* NiPtY₂ (space group P4/mmm): DFT (PBEsol) (remark: without LO-TO splitting) highest optical phonon frequency at Γ 205 cm⁻¹
* BiAg₂O₃ (space group Pnn2): HSE06 + SOC thermopower of the undoped material at 900 K assuming DOS-proportional scattering 758 μV/K
* Ag2BO2F (space group Cmcm), electrons: HSE06 + SOC 900 K Seebeck coefficient when doped to 1e+18 carriers per cubic centimeter -606 μV/K, 900 K Seebeck coefficient when doped to 1e+19 carriers per cubic centimeter -409 μV/K, 900 K Seebeck coefficient when doped to 1e+20 carriers per cubic centimeter -218 μV/K, 900 K Seebeck coefficient when doped to 1e+21 carriers per cubic centimeter -72 μV/K
* TaOsCu₂O₆ (space group R-3): r2SCAN+U, by a search for non-collinear orders M_tot (noncollinear) 0.00 μB per formula unit
* CH₆N₆O₅ (space group P-1): r2SCAN+rVV10 N 2p electron count per atom (filled states) 3.0, N 2p-band center vs. VBM (occupied states) -5.83 eV
* C4H6Cl4N2Zr (space group P21/c): r2SCAN+rVV10 average Bader volume per Zr atom 11.4 Å³, average Bader volume per C atom 9.8 Å³, average Bader volume per N atom 19.2 Å³, average Bader volume per H atom 5.8 Å³, average Bader volume per Cl atom 32.9 Å³
* GaWHf (space group Pmmn): r2SCAN meta-GGA shear modulus G 73.8 GPa, E 195 GPa, Poisson's ratio (μ) 0.32, calculated density 13.7 g/cm³, bulk modulus 182 GPa, universal elastic anisotropy (A_U) 5.1
* Ge(PO4)(OH) (space group P21/c): HSE06 hybrid DFT calculated band gap E_g 5.6 eV
* Al₂CrZr₆ (space group P-62m): r2SCAN meta-GGA C11 165 GPa, C12 57.4 GPa, C13 68.1 GPa, C33 117 GPa, C44 50.6 GPa
* CdGeP₂ chalcopyrite, Ge-on-Cd antisite defect (Ge_Cd), under the most favorable growth conditions for the defect: r2SCAN with HSE06 band edges formation energy at the VBM for charge state +2 -0.42 eV, formation energy at the VBM for charge state +1 0.32 eV, formation energy at the VBM for charge state 0 1.31 eV, formation energy at the VBM for charge state -1 3.12 eV, formation energy at the VBM for charge state -2 5.03 eV
* SnZr₂C MAX phase (space group P6₃/mmc): HSE06+D3 formation energy -1.0 eV atom⁻¹
* Y6PdTe2 (space group Pnma), (001) surface, ending in Te over Y and Y: r2SCAN+rVV10 direction-averaged surface stress (tensile positive) 0.9 N/m
* melt-quenched amorphous Si₀.₆₅Na₀.₃₅O₁.₄₈: r2SCAN+rVV10 (remark: a learned potential made the glass; this method failed its lab check; its conductivities tend to be low) thermal conductivity (Allen-Feldman, 600 K) 0.948 W/(m·K)
* PbGeO3/LaAl0.5Sc0.5O3 on PbGeO3(001): a dielectric-dependent hybrid + SOC (remark: this method failed a lab check: barrier for electrons) CBM of LaAl₀.₅Sc₀.₅O₃ relative to PbGeO₃ 4.058 eV
* TeBr2 (space group P1), (001) surface: r2SCAN+rVV10 E_surf 0.1 J/m2
* GaPt₂La (space group Pnma): r2SCAN meta-GGA maximum ρλ over the transport axes 24.0 ×10⁻¹⁶ Ω m²